Computed values

[DFT-r2SCAN] η2-AlCu, calculated at 600 K: phonon frequency below which 50% of the heat is carried = 61 1/cm, phonon frequency below which 90% of the heat is carried = 140 1/cm
[r2SCAN+rVV10] glassy (In2O3)0.835(MgO)0.165 (remark: a learned potential made the glass): ρ = 6.704 g/cm3, elastic modulus = 120.684 GPa, average cation coordination = 5.625, average distance between bonded atoms = 2.155 Å, formation energy = -1.860 eV/atom
[DFT-HSE06] (012)-oriented Nb2SrO6 surface (space group P21/c, #14), terminated by 2 O, with SrO2 beneath, from the bulk band edges: surface electron affinity = 2.7 eV
[r2SCAN + spin-orbit coupling] CdCu2GeTe3S (space group Cm, #8), holes (remark: The undoped crystal's own electrons and holes change the coefficient by 10 μV/K or more up to 10¹⁸ per cm³ at 300 K, up to 10¹⁹ at 600 K and up to 10²⁰ at 900 K, and the second set's often at heavier doping and lower temperature too. Those values, of which some even have their sign reversed, hang on the gap, and on giving electrons and holes the same relaxation time. r2SCAN usually makes a gap too narrow. HSE06 gives these bands a gap of 0.66 eV): maximum power factor per unit relaxation time (PF/τ) for Seebeck magnitudes ≥ 100 μV/K at 300 K = 4.1 ×10¹⁰ W/(m K² s), maximum power factor per unit relaxation time (PF/τ) for Seebeck magnitudes ≥ 100 μV/K at 600 K = 24 ×10¹⁰ W/(m K² s)
[DFT-r2SCAN] ZrHf2Ba3O9 (space group P-3m1, #164), calculated at 300 K: median mean free path of heat-carrying phonons = 8.2 nm, median phonon group velocity (heat-carrying modes) = 3.1 km/s, median τ_ph (heat carriers) = 4.5 ps
[r2SCAN+rVV10] AuSb4P5 (space group P-3m1, #164): E_f = 0.2 eV/atom
[DFT-r2SCAN] Sn6Ti10B (space group P-31m, #162): N(E_F) including spin-orbit coupling = 0.73 per eV per atom
[DFT-r2SCAN] (110)-oriented CuSr2Ge2O7 surface (space group P-421m, #113), Sr-terminated, with 2 O beneath, from the bulk band edges: VBM depth below vacuum = 4.6 eV
[TASK] Rb2Sb2SSe3 (space group P1, #1): orientationally averaged effective hole mass (harmonic average) = 2.005 m_e
[DD-RSH-CAM] Cs4Sr2Cl4IBr3 (space group Amm2): calculated minimum direct energy gap = 7.007 eV, median optical transition energy = 12.19 eV
[DFT-r2SCAN] Ga2Mn6Ba3KAs8 (space group P-3m1, #164): net magnetic moment μ = 0.0 Bohr magnetons per atom
[r2SCAN+rVV10] cubic CuBr(100) with a tetragonal CdSnP2(100) overlayer, coincidence cell 2 (remark: not checked against measurements): valence band offset (CdSnP2 relative to CuBr) = -0.05 eV, conduction band offset (CdSnP2 relative to CuBr) = -0.09 eV
[DFT-r2SCAN] AlIrCaSi2 (space group I-4m2, #119): V_zz at the Ca nucleus = -0.33 ×10²¹ V/m², asymmetry parameter of the electric field gradient at Ca = 0.00, modulus of the calcium nuclear quadrupole coupling e²Qq/h = 0.324 MHz, max. NQR freq. (Ca) = 0.069 MHz, V_zz at the Al nucleus = 0.00 ×10²¹ V/m², V_zz at the Si nucleus = 1.11 ×10²¹ V/m²
[DFT-r2SCAN] BiNi5Sc12 (space group Immm, #71): (ρλ)_max (worst transport axis) = 43.2 ×10⁻¹⁶ Ω m², transport spin polarization = -3 %
[r2SCAN+rVV10] CrGa2Te4 (space group P-3m1, #164) (remark: the magnetic order is undecided): net magnetic moment μ = 0.5 Bohr magnetons per atom
[r2SCAN+rVV10] NiCs6Si2S8 (space group P-1, #2): effective mass of electrons = 2.40 m_e
[DFT-r2SCAN] NbGaSr2O6 (space group I4/m, #87), calculated at 300 K: volumetric heat capacity at constant volume = 2.71 MJ/(m³ K), third- to second-order force ratio F_3/F_2 in percent at classical thermal displacements = 13
[r2SCAN+rVV10] C10H7BF2N2O2 (space group P-1): stiffness coefficient c44 = 9.5 GPa, stiffness coefficient c55 = 9.4 GPa, stiffness coefficient c66 = 8.0 GPa, stiffness coefficient c14 = 0.2 GPa, stiffness coefficient c15 = 4.2 GPa, stiffness coefficient c16 = 4.6 GPa
[DFT-r2SCAN] Cu2La2CaO6 (space group I4/mmm, #139): stiffness coefficient c11 = 298 GPa, stiffness coefficient c12 = 96.8 GPa, stiffness coefficient c13 = 78.7 GPa, stiffness coefficient c33 = 239 GPa, stiffness coefficient c44 = 54.0 GPa, stiffness coefficient c66 = 86.4 GPa
[DFT-HSE06] Na3Fe2PdO6 (space group C2/m): calculated E_g = 2.7 eV
[DFT-r2SCAN] Al2GeO (space group I-42d) (remark: has imaginary modes; without LO-TO splitting): maximum zone-center phonon frequency (no LO-TO splitting) = 464 1/cm
[DFT-r2SCAN] (100)-oriented ScP5 surface (space group P21/m, #11) (remark: may be polar): surface formation energy = 1.1 J/m^2
[DFT-HSE06] Ga2Zn3CdAg2S8 (space group P1, #1), 4 GPa: distance from Ag to its farthest first-shell neighbor = 2.524 Å, ΔV/V_0 = -5.007 %
[DFT-PBEsol] GaAl3Ge2O10 (space group Pnn2, #34): E_f = -2.4 eV/atom